{"compound": "VMo3H4", "space_group": "P6_3/mmc", "method": "r²SCAN", "volume of the unit cell [Å³]": 135.8, "number of formula units Z": 2, "volume per atom [Å³]": 8.490}
{"compound": "AgPa3N4Se2", "space_group": "R3m", "method": "r²SCAN", "cell volume (hexagonal axes) [Å³]": 542.7, "number of atoms in the cell": 30, "volume per atom [Å³]": 18.09}